Task: estimate the MACE-MPA-0 (machine-learned potential) result for Sn at the Sb position in a sheet of Bi$_{2}$Sb$_{2}$SeTe$_{5}$ (site fraction 1/4).
Answer: ΔE$_{sub}$ -0.25 eV

Task: estimate the PBE+D3(BJ) result for a nanosheet of BiInPBr (2L, θ = 180°, Bi atop In).
Answer: binding energy per unit area between the two layers 0.456 J/m^2

Task: estimate the HSE06@PBE result for ordered Mg$_{0.5}$Zn$_{0.5}$Se [No. 115].
Answer: calculated direct band gap 2.824 eV

Q: What does DFT-LDA give for a sheet of GaTe [R3m] (2 layers) (remark: doubtful: it includes the strain energy of another functional's geometry)?
A: The cleavage energy is 0.18 J/m^2.

Task: estimate the r2SCAN meta-GGA result for FeNa$_{2}$O$_{4}$ [No. 227].
Answer: calculated minimum vertical gap between the valence and conduction bands 1.41 eV

Q: What does r2SCAN+rVV10, harmonic give for tetragonal YSi$_{2}$?
A: The frequency of the lowest-lying optic mode at the Brillouin-zone centre (r²SCAN, imaginary taken as negative) is 111 1/cm, the r2SCAN maximum zone-center phonon frequency without the nonanalytic correction is 435 1/cm, the softest cell-doubling zone-boundary phonon in r2SCAN (imaginary frequencies given as negative) is 53 1/cm, the largest-magnitude imaginary frequency in the r2SCAN phonon spectrum (shown as negative, 0 if none) is 0 1/cm, the r²SCAN maximum phonon frequency ω$_{max}$ is 435 1/cm and the average phonon frequency (r2SCAN) is 220 1/cm.

Q: What does r2SCAN+rVV10 give for Bi$_{4}$ThNa [No. 63]?
A: The ρ is 9.75 g/cm³, the E$_{coh}$ is 3.38 eV atom⁻¹ and the DOS at the Fermi level is 0.517 per eV per atom.

Task: estimate the DFT-LDA result for BiNiHf [No. 216].
Answer: mean atomic volume 19.1 A^3/atom